DFT results

| formula | symmetry | theory | magnetic moment [μB/formula unit] |
|---|---|---|---|
| SbOCl (antimony chloride oxide) | P4/nmm | DFT (r2SCAN) | 0.00 |